DFT results

Formula & Space group & System & measured & Functional & Remark & Formation enthalpy [eV atom⁻¹] \\
\hline
tetragonal HfNi2Si2 & I4/mmm & - & - & WC & doubtful: it includes the strain energy of another functional's geometry & -0.81 \\
rhombohedral Hg2Be3S5 & R3m & - & - & GGA-PBEsol & - & -0.61 \\
tetragonal TiRh & P4/mmm & - & TiRh (phase not stated): formation enthalpy = -143 kJ/mol (calorimetry at 1400 K, high-temperature mixing calorimetry) & optB86b-vdW & - & -0.75 \\
orthorhombic Sc3Ga4 & Immm & - & - & r²SCAN & - & -0.64 \\
trigonal ZrNbC & P-3m1 & superlattice, 2/2 stacking & - & RPA@r2SCAN & - & -0.61 \\
trigonal Mg2Y2LuIn & P-3m1 & - & - & MACE-MPA-0 (machine-learned potential) & - & -0.26 \\
AgZnInS3 & Cm & - & - & HSE & - & -0.68 \\
orthorhombic MgZn2O3 & Immm & - & - & GGA-PBEsol & - & -1.83 \\
monoclinic K3PuP2S8 & P21/c & - & - & r2SCAN+rVV10 & - & -1.20 \\
monoclinic Ra4Cu2O4IBr & P2/m & - & - & r2SCAN+rVV10 & - & -2.10 \\
monoclinic Zn8SnGe3O16 & Cm & - & - & GGA-PBEsol & - & -1.53 \\
rhombohedral Y3S4 & R3m & - & - & vdW-DF-cx & - & -2.08 \\
trigonal AlBiO3 & P-3m1 & - & - & rSCAN & doubtful: it includes the strain energy of another functional's geometry & -1.82 \\
SbSiTe3 & R-3 & - & - & r2SCAN+rVV10 & - & -0.14 \\
monoclinic In2Te2BrI & Cm & - & - & PET-OMat-S+D3(BJ) (machine-learned potential) & - & -0.58 \\
Rb2NaFeO4 & C2 & - & - & r2SCAN+U & - & -1.48 \\